calcium thiocyanate (Ca(SCN)2) in C2/c, at 300 K
functional: r²SCAN
phonon frequency below which 90% of the heat is carried for a grain size of 100 nm: 170 cm⁻¹

ZnY2Sc in P4/mmm
functional: PET-MAD-S 1.6 (machine-learned potential)
lowest Γ-point phonon frequency excluding acoustic modes (imaginary reported as negative): 95.23 cm⁻¹